Computed values

crystal & space group & case & theory & remark & result \\
\hline
monoclinic HfTe$_{3}$(10$\bar{1}$) on top of cubic BN(110) & - & - & r²SCAN+rVV10 & this method failed a lab check: work of separation & ideal work of separation 0.384 J m⁻² \\
Sn$_{5}$TeS$_{4}$ & C2/m & - & HSE06 + spin-orbit coupling & - & intrinsic conductivity normalised by the relaxation time τ at 600 K 3.8 ×10¹⁸ per Ω m s; intrinsic conductivity normalised by the relaxation time τ at 900 K 7.5 ×10¹⁸ per Ω m s \\
Hg2MnZnS2Se2 & P1 & +1.5% biaxial strain in the (001) plane & HSE & - & magnetic moment per atom 0.00 μB per atom \\
Na2LiSnBr6 & R3 & - & HSE & - & computed bandgap 0.79 eV \\
intermetallic BaPtCdSn$_{2}$ & Imm2 & - & MACE-MPA-0 (machine-learned potential) & - & frequency of the lowest Γ-point optical mode (negative values denote imaginary frequencies) 41.31 cm⁻¹ \\
intermetallic V$_{2}$CuAu & P4mm & - & r²SCAN & - & bare conduction-electron plasma energy E$_{p}$ 1.58 eV; minimum unscreened plasma energy over polarizations 1.33 eV; lowest plasmon energy ħω_pl 12.48 eV; solar absorptance α$_{s}$ (opaque) 42 %; visible light transmittance of a 10 nm film 14 %; width of the energy range where the principal components of Re ε differ in sign 0.00 eV \\
Sr2CuCrO3S & P4/nmm & - & r²SCAN shifted to the HSE06 gap & - & long-wavelength refractive index 2.23; high-frequency dielectric constant 4.96; refractive index at a wavelength of 589 nm 2.32; static electronic birefringence 0.014; 589 nm birefringence 0.015; Abbe number 16 \\
americium sulfide Am$_{5}$S$_{6}$ & C2/m & - & r²SCAN+rVV10 & - & computed bandgap 0.00 eV \\
BiAsSe$_{3}$ & R3m & at 2 GPa & MACE-MPA-0+D3(BJ) (machine-learned potential) & - & frequency of the lowest Γ-point optical mode (negative values denote imaginary frequencies) 59.76 cm⁻¹ \\
Zn$_{2}$SeS & P3m1 & - & r²SCAN & - & S rms vibrational amplitude per axis at 0 K 5.0 pm; S rms vibrational amplitude per axis at 300 K 9.3 pm; Zn rms vibrational amplitude per axis at 0 K 4.8 pm; Zn rms vibrational amplitude per axis at 300 K 10.7 pm; Se rms vibrational amplitude per axis at 0 K 4.1 pm; Se rms vibrational amplitude per axis at 300 K 9.5 pm \\
SrZn2GeP & I4mm & - & GGA-PBEsol & - & C33 65.63 GPa; C44 18.34 GPa; Drude ħω_p (rms average over x, y and z) 4.127 eV; unscreened plasma energy in the basal plane 4.902 eV; intraband plasma energy for polarisation parallel to the c axis 1.745 eV; directionally averaged resistivity–mean free path product 25.36 10⁻¹⁶ Ω m² \\
monoclinic ZrSe$_{3}$(001) on top of rhombohedral Sb$_{2}$Te$_{3}$(0001) & - & - & r²SCAN+rVV10 & - & ideal work of separation 0.306 J m⁻²; shortest film–substrate distance 3.79 angstrom; interface dipole 0.104 eV \\
Cs6ZnCoO5 & Cm & - & r²SCAN+U+rVV10 shifted to the HSE06 gap & - & refractive index at 589 nm at 30° to the c axis 1.92; refractive index for 589 nm light polarised parallel to the b-axis 1.96; refractive index n at 36° from [100] (λ = 589 nm) 1.99 \\
scandium gallium bismuth sulfide ScGaBi$_{2}$S$_{6}$ & Pm & - & HSE & - & average distance d$_{avg}$ from Sc to the 6 nearest atoms 2.576 angstrom; average distance d$_{avg}$ from Ga to the 6 nearest atoms 2.503 angstrom \\
MgMnV(PO4)2F2 & P1 & - & r²SCAN+U & - & bulk modulus divided by modulus of rigidity 1.68; P-wave velocity V$_{P}$ 6.53 km s⁻¹; shear sound velocity 3.76 km s⁻¹; Debye sound velocity v$_{D}$ 4.18 km s⁻¹; Debye temperature 547 K; glass limit of κ$_{lat}$ 1.5 W/m·K \\
Li$_{2}$HfF$_{6}$ (lithium hexafluorohafnate) & P$\bar{3}$1m & $\mathrm{Eu_{Li}}$, in the growth that favours it most & r²SCAN with HSE06 band edges & - & E$_{form}$ (E$_{F}$ at midgap) -0.37 eV \\